Task: estimate the HSE06 with spin–orbit coupling result for p-type transport in Bi2 Ge2 Se5 in P-3m1.
Answer: Seebeck coefficient at 600 K (doping 1e+18 per cm³) 416 μV/K, Seebeck coefficient at 600 K (doping 1e+19 per cm³) 419 μV/K, Seebeck coefficient at 600 K (doping 1e+20 per cm³) 242 μV/K and Seebeck coefficient at 600 K (doping 1e+21 per cm³) 99 μV/K

Task: estimate the HSE06 with spin–orbit coupling result for p-type transport in low-temperature GeS2 in Fdd2 (remark: The holes are so heavy that they may hop rather than move in bands, which the calculation assumes).
Answer: Seebeck coefficient at 600 K (doping 1e+18 per cm³) 822 μV/K, Seebeck coefficient at 600 K (doping 1e+19 per cm³) 624 μV/K, Seebeck coefficient at 600 K (doping 1e+20 per cm³) 425 μV/K and Seebeck coefficient at 600 K (doping 1e+21 per cm³) 227 μV/K

Q: What does r2SCAN with spin–orbit coupling give for p-type transport in Al1 Ba3 P3 in Cmce (remark: The undoped crystal's own electrons and holes change the coefficient by 10 μV/K or more up to 10¹⁸ per cm³ at 900 K, and the second set's often at heavier doping and lower temperature too. Those values hang on the gap, and on giving electrons and holes the same relaxation time. r2SCAN usually makes a gap too narrow. HSE06 gives these bands a gap of 1.31 eV)?
A: The Seebeck coefficient at 600 K (doping 1e+18 per cm³) is 674 μV/K, the Seebeck coefficient at 600 K (doping 1e+19 per cm³) is 476 μV/K, the Seebeck coefficient at 600 K (doping 1e+20 per cm³) is 281 μV/K and the Seebeck coefficient at 600 K (doping 1e+21 per cm³) is 109 μV/K.

Q: What does r2SCAN with spin–orbit coupling give for electrons in AgSn2(PO4)3 in R-3c?
A: The Seebeck coefficient at 600 K (doping 1e+18 per cm³) is -471 μV/K, the Seebeck coefficient at 600 K (doping 1e+19 per cm³) is -276 μV/K and the Seebeck coefficient at 600 K (doping 1e+20 per cm³) is -108 μV/K.

Task: estimate the HSE06 with spin–orbit coupling result for conduction electrons in Ag2 As2 Hf1 O6 in C2/m.
Answer: Seebeck coefficient at 600 K (doping 1e+18 per cm³) -512 μV/K, Seebeck coefficient at 600 K (doping 1e+19 per cm³) -316 μV/K, Seebeck coefficient at 600 K (doping 1e+20 per cm³) -139 μV/K and Seebeck coefficient at 600 K (doping 1e+21 per cm³) -48 μV/K

Q: What does HSE06 with spin–orbit coupling give for electrons in BaTiV2O8 in P-3m1?
A: The Seebeck coefficient at 600 K (doping 1e+18 per cm³) is -691 μV/K, the Seebeck coefficient at 600 K (doping 1e+19 per cm³) is -493 μV/K, the Seebeck coefficient at 600 K (doping 1e+20 per cm³) is -298 μV/K and the Seebeck coefficient at 600 K (doping 1e+21 per cm³) is -123 μV/K.

Q: What does r2SCAN with spin–orbit coupling give for p-type transport in Ag1 As1 S1 in Pnma (remark: The undoped crystal's own electrons and holes change the coefficient by 10 μV/K or more up to 10¹⁸ per cm³ at 300 K, up to 10¹⁹ at 600 K and up to 10²⁰ at 900 K, and the second set's often at heavier doping and lower temperature too. Those values, of which some even have their sign reversed, hang on the gap, and on giving electrons and holes the same relaxation time. r2SCAN usually makes a gap too narrow. HSE06 gives these bands a gap of 0.60 eV)?
A: The Seebeck coefficient at 600 K (doping 1e+18 per cm³) is -51 μV/K, the Seebeck coefficient at 600 K (doping 1e+19 per cm³) is 37 μV/K, the Seebeck coefficient at 600 K (doping 1e+20 per cm³) is 116 μV/K and the Seebeck coefficient at 600 K (doping 1e+21 per cm³) is 72 μV/K.

Q: What does r2SCAN with spin–orbit coupling give for conduction electrons in beta-BaP2O6?
A: The Seebeck coefficient at 600 K (doping 1e+18 per cm³) is -493 μV/K, the Seebeck coefficient at 600 K (doping 1e+19 per cm³) is -297 μV/K and the Seebeck coefficient at 600 K (doping 1e+20 per cm³) is -124 μV/K.

Task: estimate the r2SCAN with spin–orbit coupling result for p-type transport in Br1 H1 Sr1 in P4/nmm.
Answer: Seebeck coefficient at 600 K (doping 1e+18 per cm³) 646 μV/K, Seebeck coefficient at 600 K (doping 1e+19 per cm³) 449 μV/K, Seebeck coefficient at 600 K (doping 1e+20 per cm³) 267 μV/K and Seebeck coefficient at 600 K (doping 1e+21 per cm³) 149 μV/K

Q: What does HSE06 with spin–orbit coupling give for conduction electrons in N1 O1 S2 Y3 in C2/m?
A: The Seebeck coefficient at 600 K (doping 1e+18 per cm³) is -639 μV/K, the Seebeck coefficient at 600 K (doping 1e+19 per cm³) is -440 μV/K, the Seebeck coefficient at 600 K (doping 1e+20 per cm³) is -245 μV/K and the Seebeck coefficient at 600 K (doping 1e+21 per cm³) is -77 μV/K.

Q: What does r2SCAN with spin–orbit coupling give for holes in Bi3TaO7 in C2221?
A: The Seebeck coefficient at 600 K (doping 1e+18 per cm³) is 767 μV/K, the Seebeck coefficient at 600 K (doping 1e+19 per cm³) is 569 μV/K, the Seebeck coefficient at 600 K (doping 1e+20 per cm³) is 370 μV/K and the Seebeck coefficient at 600 K (doping 1e+21 per cm³) is 174 μV/K.

Q: What does HSE06 with spin–orbit coupling give for p-type transport in In1 S1 Se1 in P21/c?
A: The Seebeck coefficient at 600 K (doping 1e+18 per cm³) is 669 μV/K, the Seebeck coefficient at 600 K (doping 1e+19 per cm³) is 471 μV/K, the Seebeck coefficient at 600 K (doping 1e+20 per cm³) is 277 μV/K and the Seebeck coefficient at 600 K (doping 1e+21 per cm³) is 120 μV/K.

Q: What does r2SCAN with spin–orbit coupling give for p-type transport in Ag2 Ge1 S4 Zn1 in Pmn21 (remark: The undoped crystal's own electrons and holes change the coefficient by 10 μV/K or more up to 10¹⁸ per cm³ at 900 K, and the second set's often at heavier doping and lower temperature too. Those values hang on the gap, and on giving electrons and holes the same relaxation time. r2SCAN usually makes a gap too narrow. HSE06 gives these bands a gap of 1.89 eV)?
A: The Seebeck coefficient at 600 K (doping 1e+18 per cm³) is 657 μV/K, the Seebeck coefficient at 600 K (doping 1e+19 per cm³) is 459 μV/K, the Seebeck coefficient at 600 K (doping 1e+20 per cm³) is 269 μV/K and the Seebeck coefficient at 600 K (doping 1e+21 per cm³) is 114 μV/K.

Q: What does HSE06 with spin–orbit coupling give for conduction electrons in P2 Si1 Sr1 in I-42d?
A: The Seebeck coefficient at 600 K (doping 1e+18 per cm³) is -698 μV/K, the Seebeck coefficient at 600 K (doping 1e+19 per cm³) is -500 μV/K, the Seebeck coefficient at 600 K (doping 1e+20 per cm³) is -308 μV/K and the Seebeck coefficient at 600 K (doping 1e+21 per cm³) is -134 μV/K.

Task: estimate the HSE06 with spin–orbit coupling result for p-type transport in Ba1 Mg1 O7 P2 in P21/c (remark: The holes are so heavy that they may hop rather than move in bands, which the calculation assumes).
Answer: Seebeck coefficient at 600 K (doping 1e+18 per cm³) 806 μV/K, Seebeck coefficient at 600 K (doping 1e+19 per cm³) 607 μV/K, Seebeck coefficient at 600 K (doping 1e+20 per cm³) 409 μV/K and Seebeck coefficient at 600 K (doping 1e+21 per cm³) 212 μV/K

Q: What does r2SCAN with spin–orbit coupling give for holes in Ba3Te2O9 in P63/mmc?
A: The Seebeck coefficient at 600 K (doping 1e+18 per cm³) is 756 μV/K, the Seebeck coefficient at 600 K (doping 1e+19 per cm³) is 558 μV/K, the Seebeck coefficient at 600 K (doping 1e+20 per cm³) is 361 μV/K and the Seebeck coefficient at 600 K (doping 1e+21 per cm³) is 172 μV/K.

Task: estimate the r2SCAN with spin–orbit coupling result for conduction electrons in As1 Ge1 S1 in Pnna.
Answer: Seebeck coefficient at 600 K (doping 1e+18 per cm³) -652 μV/K, Seebeck coefficient at 600 K (doping 1e+19 per cm³) -455 μV/K, Seebeck coefficient at 600 K (doping 1e+20 per cm³) -264 μV/K and Seebeck coefficient at 600 K (doping 1e+21 per cm³) -102 μV/K

Q: What does HSE06 with spin–orbit coupling give for p-type transport in Ge1 N4 Sn1 Zn2 in I-4?
A: The Seebeck coefficient at 600 K (doping 1e+18 per cm³) is 737 μV/K, the Seebeck coefficient at 600 K (doping 1e+19 per cm³) is 539 μV/K, the Seebeck coefficient at 600 K (doping 1e+20 per cm³) is 342 μV/K and the Seebeck coefficient at 600 K (doping 1e+21 per cm³) is 158 μV/K.

Task: estimate the HSE06 with spin–orbit coupling result for p-type transport in Bi1 In1 O3 in Pnma.
Answer: Seebeck coefficient at 600 K (doping 1e+18 per cm³) 771 μV/K, Seebeck coefficient at 600 K (doping 1e+19 per cm³) 573 μV/K, Seebeck coefficient at 600 K (doping 1e+20 per cm³) 376 μV/K and Seebeck coefficient at 600 K (doping 1e+21 per cm³) 186 μV/K

Task: estimate the HSE06 with spin–orbit coupling result for electrons in Mg2TaN3 in C2/c.
Answer: Seebeck coefficient at 600 K (doping 1e+18 per cm³) -593 μV/K, Seebeck coefficient at 600 K (doping 1e+19 per cm³) -396 μV/K, Seebeck coefficient at 600 K (doping 1e+20 per cm³) -206 μV/K and Seebeck coefficient at 600 K (doping 1e+21 per cm³) -68 μV/K

Q: What does HSE06 with spin–orbit coupling give for conduction electrons in B1 Be2 F2 K1 O3 in R-3c?
A: The Seebeck coefficient at 600 K (doping 1e+18 per cm³) is -515 μV/K, the Seebeck coefficient at 600 K (doping 1e+19 per cm³) is -319 μV/K and the Seebeck coefficient at 600 K (doping 1e+20 per cm³) is -142 μV/K.

Task: estimate the HSE06 with spin–orbit coupling result for holes in Ag2MgSnSe4 in I-42m.
Answer: Seebeck coefficient at 600 K (doping 1e+18 per cm³) 627 μV/K, Seebeck coefficient at 600 K (doping 1e+19 per cm³) 431 μV/K, Seebeck coefficient at 600 K (doping 1e+20 per cm³) 250 μV/K and Seebeck coefficient at 600 K (doping 1e+21 per cm³) 119 μV/K

Q: What does HSE06 with spin–orbit coupling give for holes in Cs3(B12H12)Cl in R-3m?
A: The Seebeck coefficient at 600 K (doping 1e+18 per cm³) is 809 μV/K, the Seebeck coefficient at 600 K (doping 1e+19 per cm³) is 610 μV/K, the Seebeck coefficient at 600 K (doping 1e+20 per cm³) is 412 μV/K and the Seebeck coefficient at 600 K (doping 1e+21 per cm³) is 211 μV/K.

Task: estimate the r2SCAN with spin–orbit coupling result for conduction electrons in In1 S2 Tl1 in R-3m (remark: The undoped crystal's own electrons and holes change the coefficient by 10 μV/K or more up to 10¹⁸ per cm³ at 900 K, and the second set's often at heavier doping and lower temperature too. Those values hang on the gap, and on giving electrons and holes the same relaxation time. r2SCAN usually makes a gap too narrow. HSE06 gives these bands a gap of 1.21 eV).
Answer: Seebeck coefficient at 600 K (doping 1e+18 per cm³) -581 μV/K, Seebeck coefficient at 600 K (doping 1e+19 per cm³) -385 μV/K, Seebeck coefficient at 600 K (doping 1e+20 per cm³) -201 μV/K and Seebeck coefficient at 600 K (doping 1e+21 per cm³) -63 μV/K

Q: What does r2SCAN with spin–orbit coupling give for conduction electrons in Cl7 Nb3 Te1 in P-3m1 (remark: The undoped crystal's own electrons and holes change the coefficient by 10 μV/K or more up to 10¹⁸ per cm³ at 600 K and up to 10¹⁹ at 900 K, and the second set's often at heavier doping and lower temperature too. Those values hang on the gap, and on giving electrons and holes the same relaxation time. r2SCAN usually makes a gap too narrow. HSE06 gives these bands a gap of 1.57 eV; The electrons are so heavy that they may hop rather than move in bands, which the calculation assumes)?
A: The Seebeck coefficient at 600 K (doping 1e+18 per cm³) is -673 μV/K, the Seebeck coefficient at 600 K (doping 1e+19 per cm³) is -580 μV/K, the Seebeck coefficient at 600 K (doping 1e+20 per cm³) is -383 μV/K and the Seebeck coefficient at 600 K (doping 1e+21 per cm³) is -179 μV/K.

Task: estimate the HSE06 with spin–orbit coupling result for conduction electrons in Bi1 Rb1 S4 Si1 in P21/c.
Answer: Seebeck coefficient at 600 K (doping 1e+18 per cm³) -619 μV/K, Seebeck coefficient at 600 K (doping 1e+19 per cm³) -421 μV/K, Seebeck coefficient at 600 K (doping 1e+20 per cm³) -225 μV/K and Seebeck coefficient at 600 K (doping 1e+21 per cm³) -55 μV/K

Q: What does HSE06 with spin–orbit coupling give for p-type transport in Ag2 F6 Se1 in C2/m?
A: The Seebeck coefficient at 600 K (doping 1e+18 per cm³) is 684 μV/K, the Seebeck coefficient at 600 K (doping 1e+19 per cm³) is 486 μV/K, the Seebeck coefficient at 600 K (doping 1e+20 per cm³) is 292 μV/K and the Seebeck coefficient at 600 K (doping 1e+21 per cm³) is 126 μV/K.

Q: What does r2SCAN with spin–orbit coupling give for p-type transport in K1 Pt2 S3 in R-3m (remark: The undoped crystal's own electrons and holes change the coefficient by 10 μV/K or more up to 10¹⁸ per cm³ at 900 K, and the second set's often at heavier doping and lower temperature too. Those values hang on the gap, and on giving electrons and holes the same relaxation time. r2SCAN usually makes a gap too narrow. HSE06 gives these bands a gap of 2.03 eV)?
A: The Seebeck coefficient at 600 K (doping 1e+18 per cm³) is 739 μV/K, the Seebeck coefficient at 600 K (doping 1e+19 per cm³) is 540 μV/K, the Seebeck coefficient at 600 K (doping 1e+20 per cm³) is 342 μV/K and the Seebeck coefficient at 600 K (doping 1e+21 per cm³) is 142 μV/K.

Task: estimate the HSE06 with spin–orbit coupling result for holes in Al4C2SeS in I-4.
Answer: Seebeck coefficient at 600 K (doping 1e+18 per cm³) 712 μV/K, Seebeck coefficient at 600 K (doping 1e+19 per cm³) 514 μV/K, Seebeck coefficient at 600 K (doping 1e+20 per cm³) 322 μV/K and Seebeck coefficient at 600 K (doping 1e+21 per cm³) 153 μV/K

Task: estimate the r2SCAN with spin–orbit coupling result for p-type transport in Ba1 Mg1 Sb2 Sn1 in Cmc21 (remark: The undoped crystal's own electrons and holes change the coefficient by 10 μV/K or more up to 10²¹ per cm³ at 300 K, up to 10²¹ at 600 K and up to 10²¹ at 900 K, and the second set's often at heavier doping and lower temperature too. Those values, of which some even have their sign reversed, hang on the overlap, and on giving electrons and holes the same relaxation time. r2SCAN can close a real gap. HSE06 gives these bands no gap).
Answer: Seebeck coefficient at 600 K (doping 1e+18 per cm³) -12 μV/K, Seebeck coefficient at 600 K (doping 1e+19 per cm³) -12 μV/K, Seebeck coefficient at 600 K (doping 1e+20 per cm³) -8 μV/K and Seebeck coefficient at 600 K (doping 1e+21 per cm³) 23 μV/K

Task: estimate the HSE06 with spin–orbit coupling result for p-type transport in cubic PbTiO3 in Pm-3m.
Answer: Seebeck coefficient at 600 K (doping 1e+18 per cm³) 588 μV/K, Seebeck coefficient at 600 K (doping 1e+19 per cm³) 391 μV/K, Seebeck coefficient at 600 K (doping 1e+20 per cm³) 202 μV/K and Seebeck coefficient at 600 K (doping 1e+21 per cm³) 67 μV/K

Task: estimate the HSE06 with spin–orbit coupling result for conduction electrons in Ca1 O6 Sr2 W1 in P21/c.
Answer: Seebeck coefficient at 600 K (doping 1e+18 per cm³) -691 μV/K, Seebeck coefficient at 600 K (doping 1e+19 per cm³) -494 μV/K, Seebeck coefficient at 600 K (doping 1e+20 per cm³) -304 μV/K and Seebeck coefficient at 600 K (doping 1e+21 per cm³) -143 μV/K